First-principles data

Au2ThBaSb2 (#187) by PBEsol → computed VBM–CBM gap 0.00 eV
ScCa3O3N (#123) by r2SCAN → net spin moment 0.00 Bohr magnetons per atom
WMoS4 (P-6m2) by PBEsol (remark: doubtful: it includes the strain energy of another functional's geometry) → E_form -0.98 eV atom⁻¹
L12 TaIr3 (Pm-3m) by LDA → N(E) within ~0.4 eV of E_F 0.386 states/eV per atom